| compound | symmetry | theory | result |
|---|---|---|---|
| low-temperature Ru2Ge3 | - | r²SCAN | unit-cell volume (40 atoms) 607.2 Å³ |
| Sr2CuAsP | Pmmn | r2SCAN+rVV10 | unit-cell volume 250.2 Å³; number of atoms in the cell 10 |
| hexagonal Th2RuTe | P6_3/mmc | PBE | conventional cell volume (Z = 2) 232.2 Å³; volume per atom 29.03 Å³ |
| monoclinic Ca3Cd4In2 | C2/m | PBEsol | cell volume V (18 atoms) 451.6 Å³ |
| K2NaCoF6 | Immm | r2SCAN+U | conventional cell volume 280.2 Å³; number of formula units Z 2 |
| alpha-cristobalite silicon dioxide | P4_12_12 | non-SCC DFTB (tight binding) | volume of the conventional unit cell 162.3 Å³; number of formula units Z 4 |
| triclinic Ga2Al2Te3SSe2 | P1 | r²SCAN | volume of the conventional unit cell 286.6 Å³; number of formula units Z 1 |
| orthorhombic IrCo6Pt5 | Cmmm | PBEsol | cell volume 308.7 Å³; number of atoms in the cell 24 |
| chalcopyrite copper aluminum sulfide | - | PBE | cell volume V (16 atoms) 299.7 Å³ |
| Pt3PdGeSi3 | Pm | PET-MAD-S 1.6 (machine-learned potential) | volume of the unit cell (8 atoms) 123.0 Å³ |
| Tl3AsCl6 | P21/c | r2SCAN+rVV10 | volume of the unit cell (Z = 2) 577.6 Å³; volume per atom 28.88 Å³ |
| Bi4SnSe4 | C2/m | PET-OMat-S (machine-learned potential) | unit-cell volume 598.5 Å³; number of formula units Z 2 |
| tetragonal K3Na2Br5 | I4/mmm | PBE | unit cell volume (20 atoms) 679.3 Å³ |
| TiTaCr | Imma | PBEsol | cell volume 178.7 Å³; number of formula units Z 4; volume per atom 14.89 Å³ |
| monoclinic Sr2CaAs2 | P2_1/m | r²SCAN | unit cell volume (10 atoms) 323.0 Å³; volume per atom 32.30 Å³ |
| trigonal CaMn2N2 | P-3m1 | r²SCAN | conventional cell volume (5 atoms) 63.15 Å³; volume per atom 12.63 Å³ |